Calculated properties

At the r2SCAN+rVV10 level, BN in Fmm2 shows a unit-cell volume (8 atoms) of 71.05 Å³ and a volume per atom of 8.882 Å³. At the MS2 level, ZrSe3 in P21/m shows a volume of the conventional unit cell of 197.8 Å³, a number of atoms in the cell of 8 and a volume per atom of 24.72 Å³. At the r2SCAN+rVV10 level, Ac₂TbCs₃Se₆ in C2/m shows a volume of the unit cell (24 atoms) of 867.1 Å³ and a volume per atom of 36.13 Å³. At the optPBE-vdW level, SnPd₃ in R-3m shows a unit cell volume (hexagonal axes, Z = 3) of 200.3 Å³. According to r2SCAN+D3(BJ), MgSnO₂ in P2₁/m has a unit cell volume of 124.7 Å³, a number of atoms in the cell of 8 and a volume per atom of 15.59 Å³. According to vdW-DF3-opt2, ScClI₂ in Cm has a unit cell volume (Z = 2) of 323.8 Å³. At the HSE06+D3(BJ) level, Ga₃K₃SeS₂Te₃ in P1 shows a conventional cell volume (Z = 1) of 322.1 Å³. According to HSE12+SOC, Pt₇Hf in Fm-3m has a volume of the conventional unit cell (Z = 4) of 497.9 Å³. At the PET-MAD-S 1.6 (machine-learned potential) level, Sr2MgWO6 in I4/m shows a unit cell volume (20 atoms) of 247.3 Å³ and a volume per atom of 12.37 Å³. At the PET-OMAD-S (machine-learned potential) level, Hg₃La₂Ba in P4/mmm shows a unit-cell volume of 180.8 Å³ and a number of atoms in the cell of 6. According to LDA, Au₂Nb₂Sr in I4/mmm has a unit cell volume of 209.6 Å³ and a number of atoms in the cell of 10. At the MACE-MPA-0+D3(BJ) (machine-learned potential) level, As2O3 in P21 shows a unit cell volume (Z = 4) of 341.8 Å³.